Calculated properties

orthorhombic FeGeOTe (#19) by DFT-r2SCAN (remark: has imaginary modes) => largest imaginary phonon frequency -45 cm⁻¹
tetragonal Tm5OsTe4 (#139) by r2SCAN+rVV10 (remark: 4f moments left out; the magnetic order is undecided) => largest atom-resolved magnetic moment 0.14 Bohr magnetons, saturation magnetic polarisation Js 0.01 T, Fermi-level spin polarization magnitude 1 %, energy of the lowest non-ferromagnetic order relative to the ferromagnetic state 0.2 meV per magnetic atom
orthorhombic LaOS (#64), valence-band holes by r2SCAN with spin–orbit coupling => Seebeck coefficient at 300 K and a carrier concentration of 1e+18 cm⁻³ 561 μV K⁻¹, Seebeck coefficient at 300 K and a carrier concentration of 1e+19 cm⁻³ 362 μV K⁻¹, Seebeck coefficient at 300 K and a carrier concentration of 1e+20 cm⁻³ 166 μV K⁻¹, Seebeck coefficient at 300 K and a carrier concentration of 1e+21 cm⁻³ 26 μV K⁻¹
CoSeO4·5H2O (P-1) by r2SCAN+U+rVV10 => shear modulus 17.2 GPa, Young's modulus 45.0 GPa, Poisson's ratio σ 0.31, D_calc 2.63 g/cc, bulk modulus of elasticity 37.6 GPa, universal anisotropy factor AU 0.53; vs experiment: density = 2.512 g/cm³ (triclinic)
tetragonal AlPS4 (#82) by rev-vdW-DF2 => conduction-band effective mass 0.74 m_0
LiAuF4 (C2/c) by DFT-r2SCAN => elastic constant C44 23.5 GPa, elastic constant C55 27.5 GPa, elastic constant C66 13.7 GPa, elastic constant C15 -0.8 GPa, elastic constant C25 7.3 GPa, elastic constant C35 10.8 GPa
hexagonal Zr5MnBi3 (#189) by DFT-r2SCAN => Bi 6p PDOS per atom integrated over occupied states 3.5, DOS-weighted average of E − EF over occupied Bi 6p states -3.64 eV
rhombohedral Fr2TlVF6 (#166) by DFT-HSE06 => largest sphere-integrated V moment magnitude 1.56 Bohr magnetons
AgCd2AlSe4 (I-42m), holes by HSE06 with spin–orbit coupling => maximum S²σ/τ at 300 K for abs(S) ≥ 100 μV/K 14 ×10¹⁰ W/(m K² s)
orthorhombic Mg2Zn2S3Te (#38), pressure: 4 GPa by DFT-HSE06 => calculated bandgap 2.08 eV
trigonal K3H2Cl (#164) by r2SCAN+rVV10 => electron density-of-states effective mass 0.59 m_0, effective density of states in the conduction band at 300 K 1.1e+19 cm^-3, ΔE to next CB 1.28 eV, hole eff. mass 8.5 m_0, hole density-of-states effective mass 26 m_0, VB effective density of states at 300 K 3.3e+21 cm^-3
monoclinic ordered Ba0.5Ca0.5N2 (#5), (001) biaxial strain, ε = -3% by PET-OMat-S (machine-learned potential) => lowest q = 0 optical phonon frequency ν_opt (minus sign if imaginary) 109.5 cm⁻¹
cubic Ba4NpHf3O12 (#229) by r2SCAN+U => largest local spin moment inside an integration sphere 2.55 Bohr magnetons
CaFeSi2O6 (C2/c) by AM05 => isotropic modulus of rigidity 57.3 GPa, aggregate Young's modulus 147 GPa, orientation-averaged Poisson's ratio 0.279, elastic stiffness constant C11 205 GPa, elastic stiffness constant C12 68.1 GPa, elastic stiffness constant C13 60.7 GPa; vs experiment: shear modulus = 61 GPa (hedenbergite, single crystal, 298 K, isotropic average)
cubic LiPtIn2 (#225) by DFT-r2SCAN => optical reflectivity R at 450 nm 49 %, optical reflectivity R at 550 nm 46 %, optical reflectivity R at 633 nm 38 %, optical reflectivity R at 650 nm 40 %
a-Zr64Cu36 by DFT-r2SCAN (remark: a learned potential made the glass) => harmonic heat capacity at 500 K 0.302 kJ/(kg K), harmonic heat capacity at 600 K 0.303 kJ/(kg K)